Calculated properties

TiTaNi6 in P-6m2 was studied in DFT-r2SCAN, where its computed fundamental gap including spin–orbit effects equals 0.00 eV.
Within HSEsol, CaAg8Mg15Ga8Te32 in I-4 is found to have a computed fundamental gap including spin–orbit effects of 1.88 eV, a ρ of 4.84 g cm⁻³ and an energy relative to competing phases of 26 meV per atom.
Within DFT-r2SCAN, La3Mg2Au3Sn in Amm2 is found to have a computed fundamental gap including spin–orbit effects of 0.00 eV.
Within DFT-HSE06, BaRhAuSb2 in P4/nmm is found to have a computed fundamental gap including spin–orbit effects of 0.00 eV.